At the PBEsol, with HSE06's band energies level, YAgS2 (P3m1) (carriers: holes) shows a ρ_acoustic/ρ_total for holes, to the nearest 5% of 15 % and a hole DOS effective mass from the HSE06 band structure of 4.13 m₀.